Computed values

With r2SCAN with HSE06 band edges, we obtain for an O-on-Se antisite (O_Se) in Sr2Bi2O2Se3 (space group C2/m, no. 12) (site 4i at 0.37 0 0.29) (remark: further charges may be stable) a trap depth Ec − Et (0/+2) of 1.67 eV, a trap level Et − Ev (-2/0) of 1.29 eV and a trap depth Ec − Et (-2/0) of 0.40 eV. Calculations on a H interstitial defect (H_i) in MgZrN2 (magnesium zirconium nitride) (space group R-3m, no. 166) with r2SCAN with HSE06 band edges yield a trap depth Ec − Et (0/+1) of 0.00 eV.